BeCu2PbS4 [I-42m] by PBEsol → unit cell volume (Z = 2) 298.3 Å³
CGe3 [P-6m2] by PET-OMat-S (machine-learned potential) → unit cell volume (8 atoms) 144.8 Å³
Cs2HfSeTe2 [Cmc2_1] by r2SCAN → unit cell volume 1060 Å³, number of formula units Z 4, volume per atom 44.17 Å³
Ge3Sn [I-42d] by GFN1-xTB (tight binding) → unit cell volume 309.4 Å³, number of formula units Z 4
Br2Cl6HfI4Mo6S14 [C2/m] by r2SCAN+D4 → unit cell volume (66 atoms) 1769 Å³
MgZn3S2Se2 [R3m] by r2SCAN+D3(BJ) → unit cell volume (hexagonal axes) 517.5 Å³, number of formula units Z 3, volume per atom 21.56 Å³
Cs2NiF6 (caesium hexafluoronickelate(IV)) [Fm-3m] by MACE-MPA-0 (machine-learned potential) → unit cell volume 799.8 Å³, number of formula units Z 4, volume per atom 22.22 Å³
Cs3Co4O8 [P-4] by r2SCAN+U → unit cell volume (15 atoms) 283.5 Å³
AsBiLa2 [R-3m] by r2SCAN → unit cell volume (hexagonal axes, 12 atoms) 398.1 Å³, volume per atom 33.18 Å³
Pd2PtTi [P4/mmm] by MACE-MPA-0 (machine-learned potential) → unit cell volume 60.86 Å³, number of formula units Z 1
MgO (magnesia) [Fm-3m] by LDA → unit cell volume (Z = 4) 72.18 Å³, volume per atom 9.023 Å³
B12Be2Mg5 [P6/mmm] by PBE → unit cell volume (Z = 1) 177.3 Å³
Ga2SSe2TeZn [P1] by PBEsol → unit cell volume 170.1 Å³, number of atoms in the cell 7, volume per atom 24.30 Å³
GdYbAl6 [I4mm] by r2SCAN → unit cell volume (Z = 2) 309.3 Å³, volume per atom 19.33 Å³
Rh6SiAsP [I4mm] by r2SCAN → unit cell volume 262.1 Å³, number of atoms in the cell 18
BaMnF4 (barium manganese tetrafluoride) [Cmc2_1] by rVV10 → unit cell volume (Z = 4) 384.0 Å³
RbS2Y [R-3m] by PBEsol → unit cell volume (hexagonal axes) 317.1 Å³, number of formula units Z 3
BaInZn3 [I4mm] by LDA → unit cell volume (10 atoms) 220.1 Å³
AlBaFTe2 [P4/mmm] by r2SCAN → unit cell volume (5 atoms) 130.4 Å³
AsGa3InP3 [R3m] by PBEsol → unit cell volume (hexagonal axes) 528.7 Å³, number of formula units Z 3
monoclinic Ba2BiO6Ta by r2SCAN → unit cell volume (Z = 2) 315.4 Å³, volume per atom 15.77 Å³
N2TaW [Pc] by PBEsol → unit cell volume 82.66 Å³, number of formula units Z 2
hexagonal tungsten monocarbide by OFR2 → unit cell volume (2 atoms) 20.80 Å³
Fe2Pt3Pd7 [C2/m] by EAM (force field) → unit cell volume (24 atoms) 338.3 Å³